First-principles data

crystal  space group  system  theory  isomer shift against InSb (Sb) [mm/s]  quadrupole coupling (Sb) [mm/s]  field gradient Vzz (Sb) [×10²¹ V/m²]  field gradient's asymmetry (Sb)
FeSbO₄ (iron(III) antimonate)  #65  Mössbauer hyperfine parameters of 121Sb  r2SCAN  7.87  -4.76  10.9  0.80